Calculated properties

Ag1 Cu1 In2 in P3m1 by SevenNet-0 (machine-learned potential) => lowest optical phonon at the zone centre (negative if imaginary) 33.27 cm⁻¹